Simulation summary

| crystal | space group | case | functional | remark | result | expt. |
|---|---|---|---|---|---|---|
| HfZr3C2 | P-3m1 | - | DFT-r2SCAN | - | formation enthalpy -0.7 eV per atom | - |
| ordered PbS0.8Te0.2 | R-3m, rhombohedral | - | DFT-PBEsol | - | shear modulus (VRH average) 31.36 GPa; Young's modulus (Voigt–Reuss–Hill average) 79.38 GPa; second-order elastic constant C11 96.61 GPa; second-order elastic constant C12 29.83 GPa; second-order elastic constant C13 43.83 GPa | - |
| Ni2AgCuIn2 | P3m1, trigonal | (11-20) biaxial strain, ε∥ = -3%, ε⊥ = 0 | r2SCAN+rVV10 | - | electronic density of states near the Fermi level (within about 0.2 eV) 0.419 states/eV per atom; ΔE vs. the undeformed cell 27.41 meV per atom; average of the two in-plane principal stresses (tension taken as positive) -10.90 GPa | - |
| La2S3 | R-3c, rhombohedral | - | r2SCAN+rVV10 | - | formation enthalpy -2.4 eV per atom | La2S3 (phase not stated): formation enthalpy = -306.8 kcal/mol, or -2.661 eV/atom (298 K) |
| Li2BaP2O7 | C2/c | - | DFT-r2SCAN | - | B0 62 GPa | - |
| Zr2MoGe6 | C222, orthorhombic | - | DFT-r2SCAN | - | σ_abs/V for a small spherical nanoparticle in water at λ = 400–700 nm 8.7 μm²/μm³; σ_abs/V for a small spherical nanoparticle in water at λ = 700–1350 nm 3.9 μm²/μm³ | - |
| ZrCo2P2 | I4/mmm, tetragonal | - | MACE-MPA-0 (machine-learned potential) | - | lowest ω_opt(Γ) (< 0 if imaginary) 112.2 cm^-1 | - |
| α-SnS | Pnma, orthorhombic | mobile holes (h⁺) | r2SCAN + spin-orbit coupling | The undoped crystal's own electrons and holes change the coefficient by 10 μV/K or more up to 10¹⁸ per cm³ at 900 K, and the second set's often at heavier doping and lower temperature too. Those values hang on the gap, and on giving electrons and holes the same relaxation time. r2SCAN usually makes a gap too narrow. HSE06 gives these bands a gap of 1.17 eV | S (900 K, doping 1e+18 cm⁻³) 565 μV K⁻¹; S (900 K, doping 1e+19 cm⁻³) 456 μV K⁻¹; S (900 K, doping 1e+20 cm⁻³) 263 μV K⁻¹; S (900 K, doping 1e+21 cm⁻³) 103 μV K⁻¹ | - |
| Fe13Ag3 | P4/mmm, tetragonal | - | DFT-r2SCAN | - | largest local moment 2.98 Bohr magnetons; magnetic polarization J 2.03 T; abs(P(EF)) 69 %; min(E_non-FM) − EFM 78 meV per magnetic atom | - |
| C15H10AgN5O4 | P2_1, monoclinic | (001) facet, top layer H (out of CH), then H, C, C (out of CH) and H, from the bulk band edges | DFT-HSE06 | - | CBM depth below vacuum 2.1 eV | - |
| Cu2O | Pn-3m, cubic | complex of Mg replacing Cu and Na replacing Cu (MgCu–NaCu) | DFT-HSE06 | the host may rearrange around Mg_Cu–Na_Cu(-1); shallow levels aren't counted | lowest stable charge state -1 e | - |
| YAgGa6 | P4/mmm, tetragonal | - | DFT-r2SCAN | - | density 6.68 g/cm³ | - |